Simulation summary

Crystal, Space group, System, Method, Remark, Magnetic moment [μB per atom]
Na5Cr(PO4)2F2, P-3, -, r2SCAN+U, -, 0.17
ZrTiSi, -, "thin film exposing the (001) face, around 7 Å in thickness, indices relative to the ordered structure's axes, outermost Zr exchanged for V", PBEsol, -, 0.08
La2Cr2O3Te2, I4/mmm, -, r²SCAN, not the ground state, 0.89
MoCrSi, Pnma, -, r²SCAN, -, 0.00
In3Mo4Se8, R-3m, -, r²SCAN, -, 0.00
BaIrGeO6, P312, "biaxial ε_∥ = -1%, (0001) plane", N12, -, 0.29
MgCoZn, Imma, -, r²SCAN, -, 0.00
AgCu5Cl12, P-1, -, r2SCAN+U+rVV10, -, 0.00